Computed values

DFT-r2SCAN run on Co6LaY12 (Im-3, cubic) finished: energy above the convex hull = 77 meV per atom, cohesive energy per atom = 4.30 eV atom⁻¹, electronic density of states at the Fermi level N(E_F) = 0.89 per eV per atom, band value of the electronic specific heat coefficient = 39.9 mJ/(mol K²), density = 5.32 g/cm3